DFT results

| compound | symmetry | theory | remark | result |
|---|---|---|---|---|
| MnFe3Co2Ni2 | C222 | r2SCAN | doubtful: it relaxed to a cell whose proportions differ from the given one's by over 8%; another spin order may be lower | total magnetic moment per formula unit 17.37 μB |
| Mg3Pd4Ga | Im-3m | PBEsol | - | total moment μ_tot 0.00 μB per formula unit |
| ScAu2In | Fm-3m | r2SCAN | - | magnetic moment 0.00 μB per formula unit |
| RhOCl | Pmmn | optB86b-vdW | - | magnetic moment 0.00 μB per formula unit |
| PbFe2Se4 | I4/m | r2SCAN+rVV10 | - | total magnetic moment 0.00 μB per formula unit |
| Hf4VRu | P4/mmm | HSE12s | not the ground state | total moment μ_tot 3.96 μB per formula unit |
| Ni2AuCu | P4/mmm | HSE06 | another spin order may be lower | magnetic moment per formula unit 1.91 μB |
| ReCl6 | P-31m | LDA | - | total moment μ_tot 0.00 μB per formula unit |